When Ti$_{2}$MoPt (space group P4/mmm, #123) is calculated with r²SCAN, the energy above hull is 30 meV/atom, the cohesive energy is 5.84 eV/atom, the states at Fermi level is 0.52 per eV per atom, the unenhanced Sommerfeld coefficient is 4.92 mJ/(mol K²), the density is 10.4 g/cm³ and the formation energy with spin-orbit coupling is -0.671 eV/atom.

When ZrW$_{2}$MoSe$_{3}$S$_{5}$ (space group Pm, #6) is calculated with PBEsol+DMFT, the electronic heat capacity coefficient γ is 6.96 mJ/(mol K²).

We ran PBEsol+DMFT on Sc$_{2}$NiAg (space group P4/mmm, #123) and found that its electronic heat capacity coefficient γ is 7.316 mJ/(mol K²).

We ran r²SCAN on neodymium dihydroxychloride (Nd(OH)$_{2}$Cl) (space group P2$_{1}$/m, #11) and found that its isochoric heat capacity (50 K) is 19.2 J/(mol K), its isochoric heat capacity (100 K) is 47.4 J/(mol K), its isochoric heat capacity (200 K) is 83.4 J/(mol K), its isochoric heat capacity (298 K) is 102.6 J/(mol K), its isochoric heat capacity (600 K) is 123.6 J/(mol K) and its isochoric heat capacity (1000 K) is 131.4 J/(mol K).

When Pd$_{7}$Cu$_{4}$Au (space group P$\bar{3}$m1, #164) is calculated with r²SCAN, the energy above hull is 58 meV/atom, the cohesive energy is 4.02 eV/atom, the states at Fermi level is 0.69 per eV per atom, the unenhanced Sommerfeld coefficient is 19.7 mJ/(mol K²), the density is 11.67 g/cm³ and the formation energy with spin-orbit coupling is -0.046 eV/atom.

We ran r²SCAN on Sc2Cr2C3 (space group C2/m) and found that its energy above hull is 29 meV/atom, its cohesive energy is 5.82 eV/atom, its states at Fermi level is 0.38 per eV per atom, its unenhanced Sommerfeld coefficient is 6.23 mJ/(mol K²) and its density is 4.65 g/cm³.

When CaCo3Ge2 (space group P6/mmm) is calculated with r²SCAN, the energy above hull is 140 meV/atom, the cohesive energy is 4.20 eV/atom, the states at Fermi level is 0.42 per eV per atom, the unenhanced Sommerfeld coefficient is 5.94 mJ/(mol K²) and the density is 6.79 g/cm³.

We ran PBEsol+DMFT on Y2NiZnSi2 (space group Pmm2) (at 2.5 GPa) and found that its electronic heat capacity coefficient γ is 8.718 mJ/(mol K²).

We ran PBEsol+DMFT on the (101) surface of Co4Zn (space group I4/m) (8.9 Å film) and found that its electronic heat capacity coefficient γ is 98.25 mJ/(mol K²).

When Mg$_{3}$Al$_{2}$ (space group P4$_{1}$32, #213) is calculated with r²SCAN, the energy above hull is 0.0 meV/atom, the cohesive energy is 2.48 eV/atom, the states at Fermi level is 0.33 per eV per atom, the unenhanced Sommerfeld coefficient is 3.90 mJ/(mol K²) and the density is 2.14 g/cm³.

When ZnPtTeO$_{6}$ (space group P4$_{2}$nm, #102) is calculated with r²SCAN, the vibrational entropy (50 K) is 7.2 J/(mol K), the vibrational entropy (100 K) is 35.1 J/(mol K), the vibrational entropy (200 K) is 100.8 J/(mol K), the vibrational entropy (298 K) is 158.4 J/(mol K), the vibrational entropy (600 K) is 289.8 J/(mol K) and the vibrational entropy (1000 K) is 398.7 J/(mol K).

We ran r²SCAN on HfVP (space group Pnma, #62) and found that its vibrational entropy (50 K) is 4.2 J/(mol K), its vibrational entropy (100 K) is 18.6 J/(mol K), its vibrational entropy (200 K) is 49.8 J/(mol K), its vibrational entropy (298 K) is 74.4 J/(mol K), its vibrational entropy (600 K) is 123.0 J/(mol K) and its vibrational entropy (1000 K) is 160.5 J/(mol K).

We ran r²SCAN on AgIr5S8 (space group F-43m) and found that its energy above hull is 104 meV/atom, its cohesive energy is 4.81 eV/atom, its states at Fermi level is 0.42 per eV per atom, its unenhanced Sommerfeld coefficient is 13.7 mJ/(mol K²), its density is 8.82 g/cm³ and its formation energy with spin-orbit coupling is -0.372 eV/atom.

We ran r²SCAN on tungsten digermanide (WGe$_{2}$) (space group Pnma, #62) and found that its isochoric heat capacity (50 K) is 14.1 J/(mol K), its isochoric heat capacity (100 K) is 42.3 J/(mol K), its isochoric heat capacity (200 K) is 63.9 J/(mol K), its isochoric heat capacity (298 K) is 69.6 J/(mol K), its isochoric heat capacity (600 K) is 73.5 J/(mol K) and its isochoric heat capacity (1000 K) is 74.4 J/(mol K).

We ran PET-OMAD-S (machine-learned potential) on Ti$_{3}$MgC (space group Pm$\bar{3}$m, #221) and found that its lowest optical phonon at the zone centre (negative if imaginary) is 215.6 cm⁻¹, its mean linear thermal expansion coefficient at 300 K is 7.200 10⁻⁶/K, its mean Grüneisen parameter at 300 K is 1.294, its heat capacity at constant pressure at 300 K is 104.25 J/(mol K) and its entropy at 298.15 K is 108.10 J/(mol K).

When SrIrCuZn (space group R3m, #160) is calculated with r²SCAN, the energy above hull is 32 meV/atom, the cohesive energy is 3.82 eV/atom, the states at Fermi level is 0.41 per eV per atom, the unenhanced Sommerfeld coefficient is 3.84 mJ/(mol K²), the density is 8.00 g/cm³ and the formation energy with spin-orbit coupling is -0.239 eV/atom.

When Ba$_{3}$PaO$_{6}$ (space group R$\bar{3}$, #148) is calculated with r²SCAN, the energy above hull is 74 meV/atom, the cohesive energy is 6.08 eV/atom, the states at Fermi level is 0.44 per eV per atom, the unenhanced Sommerfeld coefficient is 10.5 mJ/(mol K²), the density is 5.95 g/cm³ and the formation energy with spin-orbit coupling is -3.167 eV/atom.

We ran r²SCAN on Ti4Ga3 (space group P6/mmm) and found that its energy above hull is 31 meV/atom, its cohesive energy is 4.38 eV/atom, its states at Fermi level is 0.38 per eV per atom, its unenhanced Sommerfeld coefficient is 6.30 mJ/(mol K²) and its density is 6.11 g/cm³.

When Zr$_{2}$Co$_{2}$Li (space group Immm, #71) (uniaxial strain ε = -3% along [010]) is calculated with PBEsol+DMFT, the electronic heat capacity coefficient γ is 13.150 mJ/(mol K²).

When ordered Mo$_{0.5}$W$_{0.5}$FeAs$_{2}$ (space group Pm, #6) is calculated with PBEsol+DMFT, the electronic heat capacity coefficient γ is 41.32 mJ/(mol K²).

We ran r²SCAN on Zr$_{4}$NbNi$_{5}$Sn$_{5}$ (space group R3m, #160) and found that its energy above hull is 13 meV/atom, its cohesive energy is 5.23 eV/atom, its states at Fermi level is 0.28 per eV per atom, its unenhanced Sommerfeld coefficient is 9.9 mJ/(mol K²), its density is 7.94 g/cm³ and its formation energy with spin-orbit coupling is -0.647 eV/atom.

We ran r²SCAN on Ba$_{6}$Mg$_{11}$F$_{34}$ (space group P$\bar{1}$, #2) and found that its isochoric heat capacity (50 K) is 194 J/(mol K), its isochoric heat capacity (100 K) is 505 J/(mol K), its isochoric heat capacity (200 K) is 903 J/(mol K), its isochoric heat capacity (298 K) is 1071 J/(mol K), its isochoric heat capacity (600 K) is 1214 J/(mol K) and its isochoric heat capacity (1000 K) is 1250 J/(mol K).

When Ni$_{3}$Ga$_{7}$ alloyed with Zn at 3 of 14 Ga positions is calculated with r²SCAN (remark: it fails the test of stability), the volume change on forming from the elements is -8.25 %, the heat of formation is -0.241 eV/atom and the energy above competing phases is 0.079 eV/atom.

When Mg2SiGeAs4 (space group I-4) is calculated with r²SCAN, the mean linear thermal expansion coefficient at 300 K is 4.511 10⁻⁶/K, the mean Grüneisen parameter at 300 K is 0.543, the heat capacity at constant pressure at 300 K is 180.88 J/(mol K) and the entropy at 298.15 K is 240.80 J/(mol K).